Simulation summary

Q: What does r²SCAN give for Al5 As6 In1 (P31m, #157)?
A: The longitudinal speed of sound in a polycrystal is 5.579 km/s, the transverse speed of sound in a polycrystal is 3.162 km/s and the elastic Debye temperature is 364.5 K.

Task: estimate the GGA-PBEsol result for K1 La1 Rb1 S1 Te3 Y1 (Pm, #6).
Answer: longitudinal speed of sound in a polycrystal 3.362 km/s, transverse speed of sound in a polycrystal 1.916 km/s and elastic Debye temperature 194.3 K

Task: estimate the PET-OMat-S (machine-learned potential) result for YScCdAg (F-43m).
Answer: longitudinal speed of sound in a polycrystal 3.967 km/s, transverse speed of sound in a polycrystal 2.024 km/s and elastic Debye temperature 236.3 K

Q: What does MACE-MPA-0 (machine-learned potential) give for Ga1 Mn2 S4 (Fd3̄m, #227) (remark: not the ground state)?
A: The longitudinal speed of sound in a polycrystal is 5.191 km/s, the transverse speed of sound in a polycrystal is 2.729 km/s and the elastic Debye temperature is 338.5 K.

Q: What does PET-MAD-S 1.6 (machine-learned potential) give for Rb2SiH6 (Fm-3m)?
A: The longitudinal speed of sound in a polycrystal is 3.281 km/s, the transverse speed of sound in a polycrystal is 1.602 km/s and the elastic Debye temperature is 218.0 K.

Task: estimate the PET-MAD-S 1.6 (machine-learned potential) result for Y3GaN (Pm-3m).
Answer: longitudinal speed of sound in a polycrystal 5.827 km/s, transverse speed of sound in a polycrystal 3.538 km/s and elastic Debye temperature 418.8 K

Task: estimate the GGA-PBEsol result for Hf1 Ni1 Ti1 (Fmmm, #69).
Answer: longitudinal speed of sound in a polycrystal 4.235 km/s, transverse speed of sound in a polycrystal 1.569 km/s and elastic Debye temperature 211.2 K

Q: What does GGA-PBEsol give for Al4 As1 Ga1 P4 (Cm, #8)?
A: The longitudinal speed of sound in a polycrystal is 6.934 km/s, the transverse speed of sound in a polycrystal is 3.897 km/s and the elastic Debye temperature is 469.0 K.

Q: What does MEAM (force field) give for Co7 Mn1 (Fm3̄m, #225)?
A: The longitudinal speed of sound in a polycrystal is 5.862 km/s, the transverse speed of sound in a polycrystal is 3.032 km/s and the elastic Debye temperature is 452.8 K.